Simulation summary

Q: What does GFN1-xTB (tight binding) give for SiGe$_7$ (space group Pmm2)?
A: The cell volume V is 192.3 Å³ and the number of formula units Z is 1.

Q: What does r²SCAN give for Ti3TaW2C6 (space group P63mc)?
A: The conventional cell volume is 247.9 Å³, the number of formula units Z is 2 and the volume per atom is 10.33 Å³.

Task: estimate the PBEsol result for TiNiSi-type TiPtGe.
Answer: cell volume (12 atoms) 183.7 Å³

Task: estimate the PBE result for LaPd2Si2 (space group I4/mmm).
Answer: cell volume (10 atoms) 184.8 Å³

Task: estimate the r²SCAN result for Ra$_2$AmTaO$_6$ (space group I4/m).
Answer: conventional cell volume (Z = 2) 325.0 Å³

Q: What does r²SCAN give for ScPtPdIn (space group F-43m)?
A: The cell volume is 279.1 Å³ and the number of formula units Z is 4.

Q: What does PET-OMat-S (machine-learned potential) give for Rh2Co3CuNi2 (space group Fmm2)?
A: The unit-cell volume (32 atoms) is 383.0 Å³.

Task: estimate the r²SCAN result for NbMoN$_2$ (space group P-6m2).
Answer: volume of the unit cell 83.25 Å³ and number of atoms in the cell 8